{"formula": "FeCrTi", "sg": "Amm2", "xc": "DFT-HSE06", "computed band gap [eV]": 0.0}
{"formula": "In4Pt2PdBa", "sg": "R-3m", "xc": "DFT-r2SCAN", "computed band gap [eV]": 0.0}
{"formula": "ZrCaO3", "sg": "R-3", "xc": "DFT-r2SCAN", "computed band gap [eV]": 5.4}
{"formula": "FeLa3O6", "sg": "Cmc21", "xc": "r2SCANh", "computed band gap [eV]": 3.9}
{"formula": "ordered Ga0.5Al1.5NP", "sg": "P3m1", "xc": "MS1", "computed band gap [eV]": 0.0}
{"formula": "ordered Pb2SnSTe0.5Se1.5", "sg": "C2", "xc": "AM05", "computed band gap [eV]": 0.0}
{"formula": "WBiBaKO6", "sg": "F-43m", "xc": "DFT-HSE06", "computed band gap [eV]": 3.0}
{"formula": "ZrCu3LiSe4", "sg": "P-43m", "xc": "DFT-HSE06", "computed band gap [eV]": 2.7}